Calculated properties

| Compound | Symmetry | Functional | Remark | Result |
|---|---|---|---|---|
| orthorhombic ZnLi₂GeS₄ | Fmm2 | PBEsol | doubtful: it relaxed to a cell whose proportions differ from the given one's by over 8% | cell volume V 627.1 Å³; number of formula units Z 4 |
| LiCaBr3Cl2 | Pnma | HSEsol | - | cell volume V 770.8 Å³; number of atoms in the cell 28 |
| cubic PtNb₆As | Pm3̄ | r2SCAN+rVV10 | - | cell volume V 136.2 Å³; number of atoms in the cell 8 |
| Nb7Ir22Zn7 | Pmmm | r2SCAN | - | cell volume V 524.2 Å³; number of atoms in the cell 36; volume per atom 14.56 Å³ |
| rhombohedral RuTi₂Zr₂ | R3̄m | r2SCAN+rVV10 | - | cell volume V (hexagonal axes, 15 atoms) 274.4 Å³ |
| Li3Y3Pd2PtSi3 | Cc | PET-OMAD-S (machine-learned potential) | - | cell volume V 786.1 Å³; number of atoms in the cell 48 |
| rhombohedral silicon monoarsenide (SiAs) | R3m | LDA | - | cell volume V (hexagonal axes, Z = 6) 258.8 Å³ |
| LaCu3 | R-3m | PBEsol | - | cell volume V (hexagonal axes, Z = 3) 216.6 Å³ |
| tetragonal Ga₆RhSr | P4/mmm | r2SCAN | - | cell volume V 153.0 Å³; number of atoms in the cell 8 |
| orthorhombic TaLa₃O₇ | Cmmm | SevenNet-l3i5 (machine-learned potential) | - | cell volume V (Z = 2) 343.0 Å³; volume per atom 15.59 Å³ |
| hexagonal germanium(IV) oxide | - | PBEsol | - | cell volume V 122.6 Å³; number of atoms in the cell 9 |
| δ-tungsten mononitride | - | PBEsol | - | cell volume V 20.11 Å³; number of formula units Z 1 |